Formula; Space group; Theory; Mass density [g/cm3]; Crystal binding energy relative to isolated atoms [eV/atom]; Density of states at the Fermi level [per eV per atom]
La2SbO2; I4/mmm; r2SCAN; 6.21; 6.17; 0.168